Simulation summary

rVV10 predicts that Sn₃S₅Te in P3m1 has a unit cell volume of 225.7 Å³, a number of atoms in the cell of 9 and a volume per atom of 25.08 Å³. r²SCAN gives HoCsSe₂ in R3̄m a volume of the unit cell (hexagonal axes, Z = 3) of 389.0 Å³. PBEsol+D3(BJ) gives Al in Fm3̄m a volume of the unit cell of 62.17 Å³ and a number of atoms in the cell of 4. r²SCAN predicts that BaIrRhO₆ in P312 has a unit cell volume of 134.6 Å³ and a number of formula units Z of 1. GGA-PBE predicts that LiMg₂PtIn₂ in F222 has a conventional cell volume of 478.3 Å³ and a number of formula units Z of 4. HISS predicts that Hf3TaC in Pm-3m has a cell volume (5 atoms) of 91.13 Å³ and a volume per atom of 18.23 Å³. PET-MAD-S 1.6 (machine-learned potential) predicts that TiVSi₄ in Amm2 has a cell volume of 160.2 Å³, a number of atoms in the cell of 12 and a volume per atom of 13.35 Å³. non-SCC DFTB (tight binding) gives SiO₂ in P6₃22 a volume of the unit cell (Z = 4) of 176.8 Å³.